- RbZnBe$_{3}$F$_{9}$ in #188, Tb at the Zn position (Tb$_\text{Zn}$): r2SCAN with HSE06 band edges emission width at 300 K (hole capture at charge 0) 1.05 eV